Simulation summary

r²SCAN+rVV10 gives Cu2CdSnTe4 in I-42m (remark: may be too low, without LO-TO splitting) a highest phonon frequency ω<sub>max</sub> of 196 cm^-1.
DFT-r2SCAN predicts that the (0001) surface of YbB2 in P6/mmm (ending in half a plane of Yb over 2 B) has a surface energy γ of 2.48 J m⁻².
r²SCAN + SOC gives monoclinic Ni<sub>5</sub>Pd<sub>2</sub>Pt<sub>5</sub> in C2/m, monoclinic a MAE/V of 2.11 MJ/m³, a magnetic anisotropy ΔE of 0.43 meV per magnetic atom, a μ₀H_a of 10 T, a magnetic hardness parameter of 3.13, a theoretical (BH)_max of 54 kJ/m³ and a magnetization due to electron spin of 0.52 T.
DFT-r2SCAN predicts that orthorhombic SrAgIn<sub>2</sub> in Cmcm, orthorhombic has a worst-axis ρ<sub>0λ</sub> of 28.6 ×10⁻¹⁶ Ω m².
r²SCAN + SOC predicts that tetragonal Ag<sub>2</sub>MgO<sub>4</sub> in I4<sub>1</sub>/a, tetragonal (remark: The undoped crystal's own electrons and holes change the coefficient by 10 μV/K or more up to 10¹⁸ per cm³ at 900 K, and the second set's often at heavier doping and lower temperature too. Those values hang on the gap, and on giving electrons and holes the same relaxation time. r2SCAN usually makes a gap too narrow; The holes are so heavy that they may hop rather than move in bands, which the calculation assumes) has a Seebeck tensor component S<sub>aa</sub> at 900 K without doping of -447 μV K⁻¹ and an intrinsic Seebeck coefficient along the c axis at 900 K of -708 μV K⁻¹.
GFN1-xTB (tight binding) predicts that rhombohedral Pb<sub>4</sub>SSe<sub>2</sub>Te in R3m, rhombohedral (remark: without LO-TO splitting) has a highest Γ-point phonon frequency of 268 cm^-1.
DFT-r2SCAN predicts that ScInIrO6 in P-31c has an averaged Sc self-IFC of 227 N/m, an averaged In self-IFC of 191 N/m, an averaged Ir self-IFC of 731 N/m and an averaged O self-IFC of 215 N/m.
DFT-PBEsol predicts that fluorite-type LuH2 in Fm-3m (+3% shear strain between [001] and [110]) has an average DOS within approximately ±0.2 eV of the Fermi level of 0.192 states/eV per atom, a mean Fermi speed of 7.187 10⁵ m/s, a ħω_p (directional average) of 5.127 eV, a directionally averaged resistivity–mean free path product of 13.75 10⁻¹⁶ Ω m², a strain energy of 2.245 meV atom⁻¹ and a shear stress component of 2.375 GPa.